| crystal | symmetry | method | result |
|---|---|---|---|
| SrCoSbO5 | No. 15 | HSE06 | clamped-ion dielectric permittivity ε(∞) 4.09; real part of the refractive index 2.02; double refraction 0.170; reflectance in the transparent region below the gap 0.115; clamped-ion polarisability 13.0 Å³ per formula unit |
| Ca3MnO4 | C2/m | r²SCAN+U and HSE06 | clamped-ion dielectric permittivity ε(∞) 3.59; ionic contribution to the dielectric constant 14.9; real part of the refractive index 1.90; double refraction 0.011; reflectance in the transparent region below the gap 0.096; clamped-ion polarisability 11.5 Å³ per formula unit |
| CaMgSe2 | No. 166 | HSE06 | clamped-ion dielectric permittivity ε(∞) 5.43; real part of the refractive index 2.33; double refraction 0.007; reflectance in the transparent region below the gap 0.160; clamped-ion polarisability 13.2 Å³ per formula unit |
| Ba2In2O5 | Ima2 | r2SCAN | clamped-ion dielectric permittivity ε(∞) 4.16; min. optical phonon freq. (Γ point) 80 cm-1; highest Γ-point phonon frequency including LO–TO splitting 643 cm-1; mean wavenumber of the polar vibrational modes 170 cm-1 |